Simulation summary

Within r2SCAN, indium dissolved at low concentration in CaZn2 (space group P63/mmc, #194) (remark: it replaces Zn; with a chemical potential of -0.34 eV for the replaced atom) is found to have a solution energy relative to the elemental solute of -0.70 eV.

Iron dissolved at low concentration in mitrofanovite Pt3Te4 was studied in r2SCAN+rVV10 (remark: it replaces Pt; with a chemical potential of -0.25 eV for the replaced atom), where its solution energy relative to the elemental solute equals 0.81 eV.

Aluminum dissolved at low concentration in BaIn4 (space group I4/mmm, #139) was studied in r2SCAN (remark: it replaces In; with a chemical potential of -0.3 eV for the replaced atom), where its solution energy relative to the elemental solute equals 0.02 eV.

Within r2SCAN, a dilute Ru solute in NiBi (space group Cmcm) (remark: it replaces Ni; with a chemical potential of 0.0 eV for the replaced atom) is found to have a solution energy relative to the elemental solute of 0.52 eV.